Simulation summary

tetragonal dibarium germanate [I4/mmm]
functional: vdW-DF-C09
unit cell volume (14 atoms): 209.0 Å³

zinc-blende gallium monoarsenide [F-43m]
functional: PBE
unit cell volume (8 atoms): 191.5 Å³

orthorhombic C2Cl4N3P [Cmcm]
functional: rVV10
cell volume V: 760.6 Å³
number of formula units Z: 4

monoclinic W4S7Se [Pm]
functional: GFN1-xTB (tight binding)
cell volume V: 207.2 Å³
number of atoms in the cell: 12

trigonal VMnAs2 [P-3m1]
functional: r2SCAN+rVV10
unit cell volume: 65.56 Å³
number of formula units Z: 1
volume per atom: 16.39 Å³

monoclinic Pb2ZnO2Cl2 [C2/m]
functional: LDA
unit cell volume: 265.3 Å³
number of formula units Z: 2

Pb2SbVO6 [Pmm2]
functional: PBEsol
unit cell volume (10 atoms): 144.6 Å³

orthorhombic Pb3SnS4 [Amm2]
functional: MACE-MPA-0 (machine-learned potential)
conventional cell volume (Z = 2): 431.7 Å³

wurtzite ZnS [P63mc]
functional: AM05
volume of the unit cell: 77.57 Å³
number of atoms in the cell: 4
volume per atom: 19.39 Å³

RbCoSe2 [I-4m2]
functional: r²SCAN
conventional cell volume: 201.9 Å³
number of formula units Z: 2
volume per atom: 25.24 Å³

TiV2W [Immm]
functional: r²SCAN
unit cell volume (Z = 2): 118.4 Å³
volume per atom: 14.80 Å³

monoclinic Ca3Au4In2 [C2/m]
functional: r²SCAN
volume of the conventional unit cell: 428.4 Å³
number of atoms in the cell: 18